First-principles data

* BaNiP2Ru [I-4m2]: r2SCAN resistivity times mean free path along worst axis 28.8 ×10⁻¹⁶ Ω m², spin polarisation of current 7 %
* B4YZr [Immm]: r2SCAN resistivity times mean free path along worst axis 15.9 ×10⁻¹⁶ Ω m²